Calculated properties

TeSe2 (P1) by r2SCAN+rVV10 → C11 27.5 GPa, C12 21.4 GPa, C13 9.8 GPa, C22 73.0 GPa, C23 24.1 GPa, C33 23.5 GPa
AgPd5Se8 (#216) by DFT (r2SCAN) → C11 100 GPa, C12 79.3 GPa, C44 21.8 GPa
AgInGa4Te8 (C2) by r2SCAN+rVV10 → C11 58.9 GPa, C12 28.1 GPa, C13 12.2 GPa, C22 50.0 GPa, C23 27.7 GPa, C33 58.7 GPa
Pd8Cu2Sn (#12) by DFT (r2SCAN) → C44 71.5 GPa, C55 30.8 GPa, C66 70.6 GPa, C15 -23.4 GPa, C25 0.2 GPa, C35 18.4 GPa
La2Rh2Ga (#15) by DFT (r2SCAN) → C44 21.2 GPa, C55 14.6 GPa, C66 32.2 GPa, C15 -7.0 GPa, C25 11.2 GPa, C35 2.8 GPa
C10H8Cl2MnN2 (#50) by r2SCAN+rVV10 → C11 159 GPa, C12 7.6 GPa, C13 12.1 GPa, C22 36.0 GPa, C23 9.7 GPa, C33 34.1 GPa
C13H11N3O3 (Pc) by r2SCAN+rVV10 → C44 5.8 GPa, C55 6.9 GPa, C66 11.0 GPa, C15 3.6 GPa, C25 0.2 GPa, C35 4.2 GPa
silver lead diphosphate (#2) by DFT (r2SCAN) → C11 68.1 GPa, C12 24.2 GPa, C13 33.1 GPa, C22 88.9 GPa, C23 31.4 GPa, C33 56.7 GPa
NiIrO4 (#65) by r2SCAN+U → C44 72.5 GPa, C55 120 GPa, C66 30.7 GPa
NbCoNiPt (#47) by DFT (r2SCAN) → C11 307 GPa, C12 167 GPa, C13 171 GPa, C22 320 GPa, C23 167 GPa, C33 388 GPa
BaMg3Au (#11) by DFT (r2SCAN) → C46 -5.5 GPa
TiSn2V2S6 (C2/m) by DFT (r2SCAN) → C46 -2.7 GPa
ThCu4Al8 (#139) by DFT (r2SCAN) → C11 209 GPa, C12 69.4 GPa, C13 71.4 GPa, C33 192 GPa, C44 60.7 GPa, C66 55.4 GPa
La3SbAsO (P21/m) by r2SCAN+rVV10 → C46 1.3 GPa
chromium(VI) oxide (#62) by r2SCAN+rVV10 → C11 66.1 GPa, C12 12.7 GPa, C13 10.7 GPa, C22 33.9 GPa, C23 10.5 GPa, C33 22.5 GPa
Ti4Co3Cu (#47) by DFT (r2SCAN) → C11 238 GPa, C12 107 GPa, C13 106 GPa, C22 265 GPa, C23 83.7 GPa, C33 269 GPa
Sc2CuGa2 (#12) by DFT (r2SCAN) → C44 63.0 GPa, C55 58.7 GPa, C66 60.3 GPa, C15 1.5 GPa, C25 4.1 GPa, C35 5.7 GPa
FrAuH3 (#139) by DFT (r2SCAN) → C11 24.7 GPa, C12 6.7 GPa, C13 9.4 GPa, C33 22.4 GPa, C44 6.9 GPa, C66 6.4 GPa
BaRhSn5 (#123) by DFT (r2SCAN) → C11 109 GPa, C12 34.5 GPa, C13 40.2 GPa, C33 97.2 GPa, C44 34.3 GPa, C66 40.9 GPa
C12H4N2S2 (#2) by r2SCAN+rVV10 → C24 -0.3 GPa, C25 0.9 GPa, C26 -4.4 GPa, C34 1.6 GPa, C35 -4.2 GPa, C36 -1.7 GPa
Rb2SrTa2O7 (#139) by DFT (r2SCAN) → C11 291 GPa, C12 57.4 GPa, C13 39.9 GPa, C33 113 GPa, C44 25.7 GPa, C66 83.6 GPa
La2HfSe5 (#62) by DFT (r2SCAN) → C11 90.8 GPa, C12 62.7 GPa, C13 32.5 GPa, C22 136 GPa, C23 62.7 GPa, C33 109 GPa
Cd3(SeO3)2(SeO4) (#4) by DFT (r2SCAN) → C44 12.3 GPa, C55 22.8 GPa, C66 5.6 GPa, C15 -4.9 GPa, C25 -9.2 GPa, C35 -3.6 GPa
ScNbPt2Sn2 (#31) by DFT (r2SCAN) → C11 237 GPa, C12 88.4 GPa, C13 108 GPa, C22 234 GPa, C23 106 GPa, C33 218 GPa
C18H26N4O12Zn (P-1) by r2SCAN+rVV10 → C45 0.3 GPa, C46 -2.4 GPa, C56 0.6 GPa
Hf2ZrPd4P4 (#6) by DFT (r2SCAN) → C11 196 GPa, C12 113 GPa, C13 103 GPa, C22 233 GPa, C23 120 GPa, C33 280 GPa
Sr2YCu2GaO7 (#46) by r2SCAN and HSE06 → C11 186 GPa, C12 75.0 GPa, C13 69.3 GPa, C22 239 GPa, C23 87.3 GPa, C33 265 GPa
CoCr2TiO6 (#146) by r2SCAN+U → C11 360 GPa, C12 163 GPa, C13 148 GPa, C33 311 GPa, C44 103 GPa, C14 -1.1 GPa
ZrPdSn (F-43m) by DFT (r2SCAN) → C11 199 GPa, C12 94.3 GPa, C44 69.2 GPa
LuNiAl2 (Cmcm) by DFT (r2SCAN) → C44 79.4 GPa, C55 116 GPa, C66 66.8 GPa
Ba3P4O13 (P-1) by DFT (r2SCAN) → C11 110 GPa, C12 39.1 GPa, C13 31.2 GPa, C22 109 GPa, C23 20.3 GPa, C33 87.2 GPa
CaPt8P2 (#12) by DFT (r2SCAN) → C46 -3.5 GPa